Simulation summary

We ran r²SCAN+U on MnNbO4 [#6] and found that its energy above the convex hull is 70 meV atom⁻¹ and its mass density is 4.98 g/cc. In the lab, MnNbO4 (rutile, P42/mnm) shows a density of 5.02 g/cm³ (293 K, pycnometry).
We ran DFT (r2SCAN) on NiRhGaAl [#47] and found that its width of the hyperbolic frequency range is 0.00 eV and its average interband contribution to Im(ε) in the 800–2500 nm range is 17.